Simulation summary

rhombohedral K3 Sb3 Se8 U1 [#166] | r2SCAN+rVV10 | field gradient Vzz (K) -1.43 ×10²¹ V/m² | field gradient's asymmetry (K) 0.29 | quadrupole coupling size (K) 2.09 MHz | highest NQR line (K) 1.06 MHz | field gradient Vzz (Sb) 3.28 ×10²¹ V/m² | field gradient's asymmetry (Sb) 0.88
monoclinic calcium palladium antimonide Ca3Pd2Sb4 [#12] | r2SCAN+rVV10 | field gradient Vzz (Pd) 3.50 ×10²¹ V/m² | field gradient's asymmetry (Pd) 0.05 | quadrupole coupling size (Pd) 55.8 MHz | highest NQR line (Pd) 16.7 MHz
Cs2AgSbI6 [Fm-3m] | r2SCAN+rVV10 | field gradient Vzz (Cs) 0.00 ×10²¹ V/m² | field gradient Vzz (Ag) 0.00 ×10²¹ V/m² | field gradient Vzz (Sb) 0.00 ×10²¹ V/m² | field gradient Vzz (I) 50.3 ×10²¹ V/m² | field gradient's asymmetry (I) 0.00 | quadrupole coupling size (I) 836 MHz
tetragonal Cu2 Eu1 F2 S2 Sr1 [#99] | r2SCAN | field gradient Vzz (Sr) -0.24 ×10²¹ V/m² | field gradient's asymmetry (Sr) 0.00 | quadrupole coupling size (Sr) 1.78 MHz | highest NQR line (Sr) 0.296 MHz | field gradient Vzz (Eu) 0.21 ×10²¹ V/m² | field gradient's asymmetry (Eu) 0.00
tetragonal actinium chromium oxide AcCrO4 [#141] | r2SCAN+U | field gradient Vzz (O) -4.88 ×10²¹ V/m² | field gradient's asymmetry (O) 0.79 | quadrupole coupling size (O) 3.02 MHz | highest NQR line (O) 0.827 MHz
monoclinic cobalt aluminum fluoride CoAl2F9 [#12] | r2SCAN+U | field gradient Vzz (Co) 23.9 ×10²¹ V/m² | field gradient's asymmetry (Co) 0.07 | quadrupole coupling size (Co) 243 MHz | highest NQR line (Co) 52.0 MHz | field gradient Vzz (Al) -0.27 ×10²¹ V/m² | field gradient's asymmetry (Al) 0.11
monoclinic O10 Ra1 Sc2 Si3 [#11] | r2SCAN | field gradient Vzz (Ra) 29.5 ×10²¹ V/m² | field gradient's asymmetry (Ra) 0.22 | field gradient Vzz (Sc) 2.35 ×10²¹ V/m² | field gradient's asymmetry (Sc) 0.92 | quadrupole coupling size (Sc) 12.5 MHz | highest NQR line (Sc) 2.44 MHz
tetragonal CaYIn2 intermetallic [#123] | r2SCAN | field gradient Vzz (Ca) -0.37 ×10²¹ V/m² | field gradient's asymmetry (Ca) 0.00 | quadrupole coupling size (Ca) 0.361 MHz | highest NQR line (Ca) 0.077 MHz | field gradient Vzz (Y) 2.64 ×10²¹ V/m² | field gradient's asymmetry (Y) 0.00
trigonal Y2Au6In intermetallic [#164] | r2SCAN | field gradient Vzz (Y) -4.50 ×10²¹ V/m² | field gradient's asymmetry (Y) 0.00 | field gradient Vzz (In) 3.11 ×10²¹ V/m² | field gradient's asymmetry (In) 0.00 | quadrupole coupling size (In) 58.1 MHz | highest NQR line (In) 9.68 MHz
monoclinic F1 La1 O4 Ru1 [#12] | r2SCAN | field gradient Vzz (La) -5.04 ×10²¹ V/m² | field gradient's asymmetry (La) 0.30 | quadrupole coupling size (La) 25.1 MHz | highest NQR line (La) 5.33 MHz | field gradient Vzz (Ru) 1.16 ×10²¹ V/m² | field gradient's asymmetry (Ru) 0.87
tetragonal BaAu2Sn2 intermetallic [#139] | r2SCAN | field gradient Vzz (Ba) 7.35 ×10²¹ V/m² | field gradient's asymmetry (Ba) 0.00 | quadrupole coupling size (Ba) 41.9 MHz | highest NQR line (Ba) 21.0 MHz | field gradient Vzz (Sn) -13.9 ×10²¹ V/m² | field gradient's asymmetry (Sn) 0.00
monoclinic B2 Mg3 O8 Pt1 [#12] | r2SCAN | field gradient Vzz (B) 2.73 ×10²¹ V/m² | field gradient's asymmetry (B) 0.63 | quadrupole coupling size (B) 2.68 MHz | highest NQR line (B) 1.42 MHz
orthorhombic La3Cu4Sn4 intermetallic [#71] | r2SCAN | field gradient Vzz (Cu) -1.66 ×10²¹ V/m² | field gradient's asymmetry (Cu) 0.72 | quadrupole coupling size (Cu) 8.85 MHz | highest NQR line (Cu) 4.80 MHz
tetragonal Cr3Pd12In intermetallic [#123] | r2SCAN | field gradient Vzz (In) 0.41 ×10²¹ V/m² | field gradient's asymmetry (In) 0.00 | quadrupole coupling size (In) 7.57 MHz | highest NQR line (In) 1.26 MHz
hexagonal tin vanadium selenide SnVSe2 [#187] | r2SCAN | field gradient Vzz (Se) 3.49 ×10²¹ V/m² | field gradient's asymmetry (Se) 0.32
L10 PtCd | r2SCAN | field gradient Vzz (Cd) -5.63 ×10²¹ V/m² | field gradient's asymmetry (Cd) 0.00
monoclinic barium copper uranium selenide Ba2Cu2USe5 [#12] | r2SCAN+rVV10 | field gradient Vzz (Ba) 5.38 ×10²¹ V/m² | field gradient's asymmetry (Ba) 0.67 | quadrupole coupling size (Ba) 30.7 MHz | highest NQR line (Ba) 16.5 MHz | field gradient Vzz (Cu) 1.82 ×10²¹ V/m² | field gradient's asymmetry (Cu) 0.24
orthorhombic terbium molybdenum boride TbMoB4 [#55] | r2SCAN | field gradient Vzz (Mo) -2.82 ×10²¹ V/m² | field gradient's asymmetry (Mo) 0.38 | quadrupole coupling size (Mo) 1.50 MHz | highest NQR line (Mo) 0.439 MHz
tetragonal rubidium lithium iron bromide RbLiFeBr4 [#82] | r2SCAN+U+rVV10 | field gradient Vzz (Rb) 1.76 ×10²¹ V/m² | field gradient's asymmetry (Rb) 0.00 | quadrupole coupling size (Rb) 5.68 MHz | highest NQR line (Rb) 2.84 MHz | field gradient Vzz (Li) 0.047 ×10²¹ V/m² | field gradient's asymmetry (Li) 0.00
hexagonal La3Ir2CuIn3 intermetallic [#189] | r2SCAN | field gradient Vzz (La) -10.1 ×10²¹ V/m² | quadrupole coupling size (La) 50.2 MHz | highest NQR line (La) 10.7 MHz | field gradient Vzz (Cu) 0.70 ×10²¹ V/m² | field gradient's asymmetry (Cu) 0.00
VCuGaAl [Pmmm] | r2SCAN | field gradient Vzz (V) 1.39 ×10²¹ V/m² | field gradient's asymmetry (V) 0.57 | quadrupole coupling size (V) 1.75 MHz | highest NQR line (V) 0.362 MHz | field gradient Vzz (Cu) 4.42 ×10²¹ V/m² | field gradient's asymmetry (Cu) 0.23
monoclinic ScAgAu4 intermetallic [#12] | r2SCAN | field gradient Vzz (Sc) -1.36 ×10²¹ V/m² | field gradient's asymmetry (Sc) 0.66 | quadrupole coupling size (Sc) 7.22 MHz | highest NQR line (Sc) 1.48 MHz | field gradient Vzz (Ag) 0.65 ×10²¹ V/m²
C16H19FO [P21] | r2SCAN+rVV10 | field gradient Vzz (O) -16.8 ×10²¹ V/m² | field gradient's asymmetry (O) 0.31 | quadrupole coupling size (O) 10.4 MHz | highest NQR line (O) 3.07 MHz | field gradient Vzz (F) 27.6 ×10²¹ V/m² | field gradient's asymmetry (F) 0.02
Ag2GaSnS4 [I-4] | r2SCAN | field gradient Vzz (Ga) 0.37 ×10²¹ V/m² | field gradient's asymmetry (Ga) 0.00 | quadrupole coupling size (Ga) 1.52 MHz | highest NQR line (Ga) 0.759 MHz | field gradient Vzz (Sn) -2.36 ×10²¹ V/m² | field gradient's asymmetry (Sn) 0.00